Calculated properties

r²SCAN+U+rVV10 run on NiH₆C₄O₆ (P2₁/c, No. 14) finished: formation energy per atom = -0.87 eV atom⁻¹
rev-vdW-DF2 run on CaTlSeBr (R3m, No. 160) finished: formation energy per atom = -1.54 eV atom⁻¹
r2SCAN meta-GGA run on AgHgAlF₆ (P3̄1c, No. 163) finished: formation energy per atom = -2.48 eV atom⁻¹
PET-MAD-S 1.6 (machine-learned potential) run on Ti2CF2 (P-3m1), sheet, 1 layer (remark: doubtful: it includes the strain energy of another functional's geometry) finished: formation energy per atom = -2.46 eV atom⁻¹
r2SCAN meta-GGA run on Ti₄RuPd (P4/mmm, No. 123) finished: formation energy per atom = -0.52 eV atom⁻¹
r2SCAN meta-GGA run on UMo₁₃P₉ (P6̄m2, No. 187) finished: formation energy per atom = -0.60 eV atom⁻¹
r²SCAN+U run on ScV(PO4)2 (C2/m) finished: formation energy per atom = -2.89 eV atom⁻¹
r²SCAN+rVV10 run on cubic antiperovskite Ba₃SnN finished: formation energy per atom = -0.73 eV atom⁻¹
r2SCAN meta-GGA run on Pd₃Ag₃Au₂ (Immm, No. 71) finished: formation energy per atom = -0.10 eV atom⁻¹
r2SCAN meta-GGA run on ordered BaAl₁.₅Ga₀.₅O₄ (P3, No. 143) finished: formation energy per atom = -3.10 eV atom⁻¹
OFR2 run on Hf₃VPt₄ (I4mm, No. 107) finished: formation energy per atom = -0.76 eV atom⁻¹
r2SCAN meta-GGA run on Cs₅Au₅HgBi₄ (P2/c, No. 13) finished: formation energy per atom = -0.41 eV atom⁻¹
r2SCAN meta-GGA run on Ba₂IrO₅ (Pnma, No. 62) finished: formation energy per atom = -2.07 eV atom⁻¹
r²SCAN+rVV10 run on In2Ge2S3 (R3m) finished: formation energy per atom = -0.50 eV atom⁻¹
DFT (PBEsol) run on Cd₅Cu (Cmmm, No. 65) finished: formation energy per atom = 0.08 eV atom⁻¹
r2SCAN meta-GGA run on YRh₃B₂ (P6/mmm, No. 191) finished: formation energy per atom = -0.77 eV atom⁻¹
r²SCAN+U run on Co₂FePaO₆ (R3, No. 146) finished: formation energy per atom = -2.24 eV atom⁻¹
r2SCAN meta-GGA run on ScMgZn₂ (Fm3̄m, No. 225) finished: formation energy per atom = -0.33 eV atom⁻¹
r²SCAN+U run on CaV₀.₂₅Ti₀.₇₅O₃ (Pnma, No. 62), disordered solid solution finished: formation energy per atom = -3.32 eV atom⁻¹
r2SCAN meta-GGA run on Rh₂Pt₉Zn (P4/mmm, No. 123) finished: formation energy per atom = -0.14 eV atom⁻¹
r2SCAN meta-GGA run on Ho₃Ni₆Ge₂ (Im3̄m, No. 229) finished: formation energy per atom = -0.61 eV atom⁻¹
DFT (PBEsol) run on Na3C6S (P21/m) finished: formation energy per atom = -0.29 eV atom⁻¹
r2SCAN meta-GGA run on Cr₃FeAs₄ (P2/m, No. 10) finished: formation energy per atom = -0.30 eV atom⁻¹
DFT-LDA run on Y2Mn3FeSi4 (P-4m2) (remark: doubtful: it includes the strain energy of another functional's geometry) finished: formation energy per atom = -0.68 eV atom⁻¹